Calculations on GaInTe in P3m1, trigonal with r2SCAN+rVV10 yield a distance to the convex hull of 109 meV/atom, a crystal binding energy relative to isolated atoms of 2.91 eV/atom, a DOS at the Fermi level of 0.29 per eV per atom, a γ_bare of 2.07 mJ/(mol K²), a volumetric mass density of 6.45 g cm⁻³ and an E_form (SOC) of -0.178 eV/atom. With r2SCAN, we obtain for Sc2TiN3 in I4/mmm a distance to the convex hull of 22 meV/atom, a crystal binding energy relative to isolated atoms of 6.60 eV/atom, a DOS at the Fermi level of 0.23 per eV per atom, a γ_bare of 3.18 mJ/(mol K²) and a volumetric mass density of 4.67 g cm⁻³. With r2SCAN, we obtain for Ti3HfN in Pmn21, orthorhombic a distance to the convex hull of 53 meV/atom, a crystal binding energy relative to isolated atoms of 5.88 eV/atom, a DOS at the Fermi level of 0.59 per eV per atom, a γ_bare of 6.95 mJ/(mol K²), a volumetric mass density of 7.18 g cm⁻³ and an E_form (SOC) of -0.842 eV/atom. With r2SCAN, we obtain for AlNbHf2 in P4/mmm, tetragonal a distance to the convex hull of 46 meV/atom, a crystal binding energy relative to isolated atoms of 5.91 eV/atom, a DOS at the Fermi level of 0.68 per eV per atom, a γ_bare of 6.36 mJ/(mol K²), a volumetric mass density of 10.24 g cm⁻³ and an E_form (SOC) of -0.227 eV/atom. With r2SCAN+rVV10, we obtain for IrCuTe4 in C2/m, monoclinic a distance to the convex hull of 42 meV/atom, a crystal binding energy relative to isolated atoms of 3.79 eV/atom, a DOS at the Fermi level of 0.38 per eV per atom, a γ_bare of 5.34 mJ/(mol K²), a volumetric mass density of 8.74 g cm⁻³ and an E_form (SOC) of -0.161 eV/atom. Calculations on Mo5Nb6Ti in Cmmm, orthorhombic with r2SCAN yield a distance to the convex hull of 18 meV/atom, a crystal binding energy relative to isolated atoms of 6.05 eV/atom, a DOS at the Fermi level of 0.91 per eV per atom, a γ_bare of 25.8 mJ/(mol K²) and a volumetric mass density of 8.95 g cm⁻³. Calculations on Ca2Pd2Cu4P5 in I4/mmm with r2SCAN yield a distance to the convex hull of 23 meV/atom, a crystal binding energy relative to isolated atoms of 4.09 eV/atom, a DOS at the Fermi level of 0.26 per eV per atom, a γ_bare of 7.9 mJ/(mol K²) and a volumetric mass density of 5.80 g cm⁻³. Calculations on HfV6Sn4 in R-3m with r2SCAN yield a distance to the convex hull of 55 meV/atom, a crystal binding energy relative to isolated atoms of 4.48 eV/atom, a DOS at the Fermi level of 0.43 per eV per atom, a γ_bare of 11.1 mJ/(mol K²), a volumetric mass density of 8.38 g cm⁻³ and an E_form (SOC) of -0.166 eV/atom. Calculations on SnInHf4C2 in P-6m2, hexagonal with r2SCAN yield a distance to the convex hull of 0.0 meV/atom, a crystal binding energy relative to isolated atoms of 6.62 eV/atom, a DOS at the Fermi level of 0.31 per eV per atom, a γ_bare of 5.84 mJ/(mol K²), a volumetric mass density of 11.55 g cm⁻³ and an E_form (SOC) of -0.832 eV/atom. With r2SCAN+rVV10, we obtain for Cu3Ca2 in P-3m1, trigonal a distance to the convex hull of 41 meV/atom, a crystal binding energy relative to isolated atoms of 3.41 eV/atom, a DOS at the Fermi level of 0.50 per eV per atom, a γ_bare of 5.85 mJ/(mol K²) and a volumetric mass density of 3.86 g cm⁻³. With r2SCAN, we obtain for CuPd14Sb in Amm2, orthorhombic a distance to the convex hull of 30 meV/atom, a crystal binding energy relative to isolated atoms of 4.10 eV/atom, a DOS at the Fermi level of 1.15 per eV per atom, a γ_bare of 43.4 mJ/(mol K²), a volumetric mass density of 11.54 g cm⁻³ and an E_form (SOC) of -0.105 eV/atom. Calculations on NiO2Cl in P-1, triclinic with r2SCAN+U+rVV10 yield a distance to the convex hull of 159 meV/atom, a DOS at the Fermi level of 0.36 per eV per atom, a γ_bare of 3.40 mJ/(mol K²) and a volumetric mass density of 3.68 g cm⁻³. With r2SCAN, we obtain for SnInZn4 in F-43m, cubic a distance to the convex hull of 154 meV/atom, a crystal binding energy relative to isolated atoms of 1.77 eV/atom, a DOS at the Fermi level of 0.39 per eV per atom, a γ_bare of 5.58 mJ/(mol K²), a volumetric mass density of 7.44 g cm⁻³ and an E_form (SOC) of 0.153 eV/atom. Calculations on V2MnCoIr2Ga2 in P-4m2 with r2SCAN yield a distance to the convex hull of 24 meV/atom, a crystal binding energy relative to isolated atoms of 5.10 eV/atom, a DOS at the Fermi level of 0.50 per eV per atom, a γ_bare of 9.44 mJ/(mol K²), a volumetric mass density of 11.52 g cm⁻³ and an E_form (SOC) of -0.446 eV/atom. With r2SCAN+rVV10, we obtain for GeTeSe in P21/m, monoclinic a distance to the convex hull of 76 meV/atom, a crystal binding energy relative to isolated atoms of 3.19 eV/atom, a DOS at the Fermi level of 0.03 per eV per atom, a γ_bare of 0.18 mJ/(mol K²), a volumetric mass density of 5.74 g cm⁻³ and an E_form (SOC) of -0.097 eV/atom. Measurements on GeTeSe (α) find a density of 5.6 g/cm³. With r2SCAN, we obtain for CoTa4As in P4/mcc, tetragonal a distance to the convex hull of 74 meV/atom, a crystal binding energy relative to isolated atoms of 6.88 eV/atom, a DOS at the Fermi level of 0.39 per eV per atom, a γ_bare of 5.46 mJ/(mol K²), a volumetric mass density of 14.73 g cm⁻³ and an E_form (SOC) of -0.319 eV/atom. With r2SCAN, we obtain for Mg2Zr2Ti in I4/mmm a distance to the convex hull of 6 meV/atom, a crystal binding energy relative to isolated atoms of 3.91 eV/atom, a DOS at the Fermi level of 0.59 per eV per atom, a γ_bare of 7.00 mJ/(mol K²) and a volumetric mass density of 4.26 g cm⁻³. Calculations on La2Ga6Al in P-3m1 with r2SCAN yield a distance to the convex hull of 34 meV/atom, a crystal binding energy relative to isolated atoms of 3.74 eV/atom, a DOS at the Fermi level of 0.27 per eV per atom, a γ_bare of 5.67 mJ/(mol K²) and a volumetric mass density of 6.50 g cm⁻³. Calculations on SrAg6In6 in Immm with r2SCAN yield a distance to the convex hull of 0.0 meV/atom, a crystal binding energy relative to isolated atoms of 2.78 eV/atom, a DOS at the Fermi level of 0.32 per eV per atom, a γ_bare of 9.9 mJ/(mol K²) and a volumetric mass density of 8.47 g cm⁻³. Calculations on WVNb in P4/nmm, tetragonal with r2SCAN yield a distance to the convex hull of 79 meV/atom, a crystal binding energy relative to isolated atoms of 6.36 eV/atom, a DOS at the Fermi level of 1.07 per eV per atom, a γ_bare of 7.56 mJ/(mol K²), a volumetric mass density of 11.57 g cm⁻³ and an E_form (SOC) of 0.007 eV/atom. Calculations on LaPdSi in P63/mmc with r2SCAN yield a distance to the convex hull of 23 meV/atom, a crystal binding energy relative to isolated atoms of 5.20 eV/atom, a DOS at the Fermi level of 0.76 per eV per atom, a γ_bare of 5.37 mJ/(mol K²) and a volumetric mass density of 6.71 g cm⁻³. With r2SCAN, we obtain for GaIn7Ba2 in P-4m2, tetragonal a distance to the convex hull of 16 meV/atom, a crystal binding energy relative to isolated atoms of 2.87 eV/atom, a DOS at the Fermi level of 0.28 per eV per atom, a γ_bare of 6.6 mJ/(mol K²) and a volumetric mass density of 6.47 g cm⁻³. With r2SCAN, we obtain for CsCl-type RuPu in Pm-3m, cubic a distance to the convex hull of 25 meV/atom, a crystal binding energy relative to isolated atoms of 5.00 eV/atom, a DOS at the Fermi level of 1.53 per eV per atom, a γ_bare of 7.24 mJ/(mol K²), a volumetric mass density of 14.62 g cm⁻³ and an E_form (SOC) of -0.305 eV/atom. As measured, it has a density of 14.87 g/cm³ (CsCl type, from X-ray cell). With r2SCAN+rVV10, we obtain for Sn5InTe6 in C2/m, monoclinic a distance to the convex hull of 16 meV/atom, a crystal binding energy relative to isolated atoms of 3.21 eV/atom, a DOS at the Fermi level of 0.32 per eV per atom, a γ_bare of 9.1 mJ/(mol K²), a volumetric mass density of 6.52 g cm⁻³ and an E_form (SOC) of -0.282 eV/atom. Calculations on ZnCuIr2Sc4 in R-3m, rhombohedral with r2SCAN yield a distance to the convex hull of 7 meV/atom, a crystal binding energy relative to isolated atoms of 5.22 eV/atom, a DOS at the Fermi level of 0.60 per eV per atom, a γ_bare of 11.36 mJ/(mol K²), a volumetric mass density of 8.45 g cm⁻³ and an E_form (SOC) of -0.753 eV/atom. With r2SCAN, we obtain for Zr2Sc in C2/m, monoclinic a distance to the convex hull of 18 meV/atom, a crystal binding energy relative to isolated atoms of 5.13 eV/atom, a DOS at the Fermi level of 0.99 per eV per atom, a γ_bare of 6.99 mJ/(mol K²) and a volumetric mass density of 5.31 g cm⁻³. With r2SCAN, we obtain for InAu5Mg4 in P4/mmm, tetragonal a distance to the convex hull of 23 meV/atom, a crystal binding energy relative to isolated atoms of 3.16 eV/atom, a DOS at the Fermi level of 0.27 per eV per atom, a γ_bare of 6.3 mJ/(mol K²), a volumetric mass density of 11.02 g cm⁻³ and an E_form (SOC) of -0.526 eV/atom. Calculations on Ta5Sr5O17 in Pnnm, orthorhombic with r2SCAN yield a distance to the convex hull of 8 meV/atom, a crystal binding energy relative to isolated atoms of 6.89 eV/atom, a DOS at the Fermi level of 0.09 per eV per atom, a γ_bare of 5.7 mJ/(mol K²), a volumetric mass density of 7.19 g cm⁻³ and an E_form (SOC) of -3.296 eV/atom. Calculations on Ti3Ge in Cmcm, orthorhombic with r2SCAN yield a distance to the convex hull of 47 meV/atom, a crystal binding energy relative to isolated atoms of 4.94 eV/atom, a DOS at the Fermi level of 0.61 per eV per atom, a γ_bare of 5.76 mJ/(mol K²) and a volumetric mass density of 5.60 g cm⁻³. Calculations on LaNiSiH in P4/nmm with r2SCAN yield a distance to the convex hull of 0.0 meV/atom, a crystal binding energy relative to isolated atoms of 4.67 eV/atom, a DOS at the Fermi level of 0.55 per eV per atom, a γ_bare of 5.20 mJ/(mol K²) and a volumetric mass density of 5.84 g cm⁻³. Calculations on Al3Ni12Sb in P4/mmm, tetragonal with r2SCAN yield a distance to the convex hull of 7 meV/atom, a crystal binding energy relative to isolated atoms of 4.66 eV/atom, a DOS at the Fermi level of 0.52 per eV per atom, a γ_bare of 19.7 mJ/(mol K²), a volumetric mass density of 8.28 g cm⁻³ and an E_form (SOC) of -0.342 eV/atom. Calculations on Al3Cu2PdZr3 in P-62m, hexagonal with r2SCAN yield a distance to the convex hull of 0.0 meV/atom, a crystal binding energy relative to isolated atoms of 5.03 eV/atom, a DOS at the Fermi level of 0.44 per eV per atom, a γ_bare of 9.27 mJ/(mol K²) and a volumetric mass density of 6.42 g cm⁻³.